SrFe(PO4)F2 [P21/c] was studied in r2SCAN+U, where its field gradient Vzz (Sr) equals 4.42 ×10²¹ V/m², its field gradient's asymmetry (Sr) equals 0.59, its quadrupole coupling size (Sr) equals 32.6 MHz, its highest NQR line (Sr) equals 5.28 MHz, its field gradient Vzz (P) equals -2.59 ×10²¹ V/m² and its field gradient's asymmetry (P) equals 0.54. Within r²SCAN, AgVO$_2$(SeO$_3$) [No. 57] is found to have a mean Bader charge (Ag) of 0.71 e, a mean Bader charge (V) of 2.33 e, a mean Bader charge (Se) of 2.10 e and a mean Bader charge (O) of -1.03 e. CuMnGaTe$_4$ [No. 91] was studied in r2SCAN+rVV10, where its states at the Fermi level equals 0.24 per eV per atom. ordered BaTe$_{0.5}$S$_{0.5}$ [No. 194] (at T = 600 K) was studied in r2SCAN+rVV10, where its lattice thermal conductivity within one 100 nm grain (a) equals 0.99 W/(m K), its lattice thermal conductivity within one 100 nm grain (b) equals 0.99 W/(m K) and its lattice thermal conductivity within one 100 nm grain (c) equals 1.1 W/(m K). Within r²SCAN, Mg$_2$Cu$_2$Au$_3$ [No. 65] is found to have a unscreened plasma energy of free electrons of 7.68 eV, a least unscreened plasma energy over polarisations of 7.01 eV, a plasmonic quality −ε1/ε2 at 633 nm of 1.5, a sunlight absorbed by an opaque piece of 20 %, a daylight through a 10 nm film of 33 % and a width of hyperbolic range of 0.00 eV. Within r²SCAN, CaTiIr2Al [I-4m2] is found to have an elastic constant (C11) of 170 GPa, an elastic constant (C12) of 103 GPa, an elastic constant (C13) of 116 GPa, an elastic constant (C33) of 226 GPa, an elastic constant (C44) of 33.1 GPa and an elastic constant (C66) of 65.4 GPa. amorphous Fe$_{56}$Co$_{20}$Si$_8$B$_{16}$ alloy (at.%) was studied in r²SCAN (remark: a learned potential made the glass), where its density equals 7.335 g/cm³, its mean coordination equals 12.1, its mean bond length equals 2.476 Å and its formation energy equals -0.0231 eV/atom. Within r²SCAN, Zr$_3$Ta$_2$Ga$_3$C [No. 193] is found to have a resistivity at 300 K of a square wire 8 nm wide in r2SCAN of 59.7 μΩ cm. PtSeSO$_8$ [No. 8] ((010)-plane biaxial strain: -1.6%) was studied in r2SCAN+D3(BJ), where its volume equals 13.5 Å³/atom. Sr$_2$Pt$_3$AgBi$_4$ [No. 115] was studied in r2SCAN+rVV10, where its absorption of a small sphere in water (400 to 700 nm) equals 19 μm²/μm³ and its absorption of a small sphere in water (700 to 1350 nm) equals 6.9 μm²/μm³. Within GGA-PBEsol, ZnY$_3$N [No. 221] is found to have a volume of 21.0 Å³/atom. Within r²SCAN, Au5Zn2Ga2 [C2/m] (remark: doubtful: it includes the strain energy of another functional's geometry) is found to have an energy of formation of -0.15 eV/atom. Within r2SCAN+rVV10, C15H12Br2N2 [P-1] is found to have a volume of 10.7 Å³/atom. Within DD-RSH-CAM, a vacancy on the N sublattice (V$_{\mathrm{N}}$) in C$_{16}$H$_{12}$N$_2$O$_8$ [No. 2] (2i site at (0.23, 0.19, 0.63)) is found to have a transition level above valence band (0/-1) of 4.21 eV and a transition level below conduction band (0/-1) of 0.53 eV. ZnWN$_2$ [No. 194] was studied in GGA-PBEsol, where its energy of formation equals -0.42 eV/atom. ordered BeZn$_{0.5}$Cd$_{0.5}$Se$_2$ [No. 6] was studied in r²SCAN, where its lowest optical phonon at the zone centre (negative if imaginary) equals 50.93 cm⁻¹, its mean electronic relative permittivity equals 6.073 and its long-wavelength refractive index (mean over directions) equals 2.464. RbPS$_2$ [No. 9] was studied in MS2 (remark: doubtful: it includes the strain energy of another functional's geometry), where its energy of formation equals -0.71 eV/atom. Within r2SCAN+SOC, AgIn$_2$SbTe$_2$ [No. 119] (remark: The undoped crystal's own electrons and holes change the coefficient by 10 μV/K or more up to 10¹⁹ per cm³ at 300 K, up to 10¹⁹ at 600 K and up to 10²⁰ at 900 K, and the second set's often at heavier doping and lower temperature too. Those values, of which some even have their sign reversed, hang on the gap, and on giving electrons and holes the same relaxation time. r2SCAN usually makes a gap too narrow. HSE06 gives these bands a gap of 0.28 eV) is found to have a undoped Seebeck coefficient (a, 300 K) of -82 μV/K, a undoped Seebeck coefficient (a, 600 K) of -66 μV/K, a undoped Seebeck coefficient (a, 900 K) of -68 μV/K, a undoped Seebeck coefficient (c, 600 K) of -68 μV/K and a undoped Seebeck coefficient (c, 900 K) of -75 μV/K. Within r²SCAN, a random alloy of Nb0.5Y0.5B2 [P6/mmm] is found to have a mean nearest neighbour distances (Nb–B) of 2.54 Å and a mean nearest neighbour distances (Y–B) of 2.59 Å. Within r²SCAN, Y2Ge3 [P4/mbm] is found to have a reflectance (450 nm) of 51 %, a reflectance (550 nm) of 52 %, a reflectance (633 nm) of 59 % and a reflectance (650 nm) of 60 %. Within HSE, a (111)-oriented surface of BaCaCrF$_7$ [No. 13] (outermost layer F (out of 3 F), subsurface 4 F, 2 F (out of 3 F) and CrF, from the bulk band edges) is found to have a surface electron affinity of 2.64 eV. Ba4Cu3In [Pmm2] was studied in r²SCAN, where its unscreened plasma energy of free electrons equals 2.50 eV, its least unscreened plasma energy over polarisations equals 1.59 eV, its lowest plasmon equals 8.07 eV, its plasmonic quality −ε1/ε2 at 633 nm equals 0.45, its sunlight absorbed by an opaque piece equals 45 % and its daylight through a 10 nm film equals 43 %. Mg2CrN3 [Cmc21] was studied in r²SCAN, where its bulk over shear modulus equals 2.49, its longitudinal sound speed equals 6.79 km/s, its transverse sound speed equals 3.47 km/s, its mean sound speed equals 3.89 km/s, its Debye temperature equals 511 K and its minimum lattice thermal conductivity equals 1.5 W/(m K). Li2CaSiO4 [I-42m] was studied in r²SCAN, where its refractive indices for light polarised (across c) equals 1.696 and its refractive indices for light polarised (along c) equals 1.717.